First-principles data

Within SevenNet-0+D3(BJ) (machine-learned potential), LuScGe2O7 in C2 is found to have a unit cell volume of 286.0 Å³ and a number of formula units Z of 2.

Within PET-OMAD-S (machine-learned potential), GaAlP2 in P-4m2 is found to have a unit cell volume of 81.17 Å³, a number of formula units Z of 1 and a volume per atom of 20.29 Å³.

NaLiIn2O4 in I-4 was studied in r²SCAN+D3(BJ), where its unit cell volume (16 atoms) equals 225.8 Å³ and its volume per atom equals 14.11 Å³.

AsTeF in P-1 was studied in r²SCAN+rVV10, where its unit cell volume (36 atoms) equals 833.0 Å³.

RbLi2F3 in I4/mmm was studied in r2SCAN, where its unit cell volume equals 144.6 Å³, its number of atoms in the cell equals 12 and its volume per atom equals 12.05 Å³.

Fe5CoNi4 in P2/m was studied in MEAM (force field), where its unit cell volume (10 atoms) equals 115.0 Å³.

Mg2HfAl in P4/mmm was studied in SCAN+rVV10, where its unit cell volume (4 atoms) equals 76.80 Å³.

BaCa3S4 in Cmmm was studied in r2SCAN, where its unit cell volume equals 411.2 Å³ and its number of atoms in the cell equals 16.

Within r2SCAN, NiRu7Si12 in C222 is found to have a unit cell volume (40 atoms) of 544.6 Å³.

Within r2SCAN, V2SiO4 in Pnma is found to have a unit cell volume of 305.8 Å³, a number of formula units Z of 4 and a volume per atom of 10.92 Å³.

Hf4ZrTiN2 in C2/m was studied in PET-MAD-S 1.6 (machine-learned potential), where its unit cell volume (16 atoms) equals 269.4 Å³.

Within PBEsol, CaInAlSe4 in I-4 (remark: doubtful: it relaxed to a cell whose proportions differ from the given one's by over 8%) is found to have a unit cell volume (14 atoms) of 385.2 Å³.

Within r2SCAN, Fe2NiAu in P4mm is found to have a unit cell volume (Z = 1) of 52.32 Å³.

Within r2SCAN, La5YIn3 in P63/mcm is found to have a unit cell volume (18 atoms) of 581.0 Å³ and a volume per atom of 32.28 Å³.

Within HSE06+D3, Ca4SO3Cl4 in C2 is found to have a unit cell volume (Z = 2) of 518.3 Å³.

Within PBEsol, Ru4Co3Ir5 in C2 is found to have a unit cell volume of 309.1 Å³ and a number of atoms in the cell of 24.

HfTiOS in P63mc was studied in mBEEF, where its unit cell volume (8 atoms) equals 103.8 Å³.

SrCa2PbTe2Se2 in P2/m was studied in PBEsol, where its unit cell volume (Z = 1) equals 242.9 Å³ and its volume per atom equals 30.36 Å³.

Within PBEsol, Sc2V in P-6m2 is found to have a unit cell volume of 57.10 Å³ and a number of atoms in the cell of 3.

LaFeSi3 in Fmm2 was studied in r2SCAN, where its unit cell volume equals 339.1 Å³ and its number of atoms in the cell equals 20.

Within r²SCAN+rVV10, Hg5P2Cl4 in I-4 is found to have a unit cell volume of 645.0 Å³ and a number of formula units Z of 2.

W2Co3Ni3 in R32 was studied in r2SCAN, where its unit cell volume (hexagonal axes) equals 279.0 Å³ and its number of atoms in the cell equals 24.

Rh2Zn4GeSi in P-6m2 was studied in r2SCAN, where its unit cell volume equals 118.4 Å³ and its number of atoms in the cell equals 8.

nickel diantimonide in Pnnm was studied in LDA, where its unit cell volume equals 122.3 Å³, its number of formula units Z equals 2 and its volume per atom equals 20.38 Å³.